W6RuCo (Pm-3) / HSE / density of states within about 0.2 eV of the Fermi level 0.714 states/eV per atom
NiAs-type IrSb, [1-100] axis strained uniaxially by +2.4% / HSE / density of states within about 0.2 eV of the Fermi level 0.355 states/eV per atom / mean Fermi velocity 9.802 10⁵ m/s / energy relative to the unstrained cell 6.593 meV/atom / uniaxial stress, positive in tension 4.189 GPa